First-principles data

* AlGaSSe2 (Cc), neutral aluminum vacancy (VAl), cell size N_atoms = 30: PBEsol (remark: doubtful) computed widest DOS gap near the Fermi level E_F 0.766 eV